First-principles data

Q: What does anisotropic Eliashberg theory in r²SCAN give for BaNi8P4 (I4/m, No. 87)?
A: The superconducting transition temperature from anisotropic Eliashberg theory in r2SCAN, including any correction for spin-orbit coupling is 0.3 K.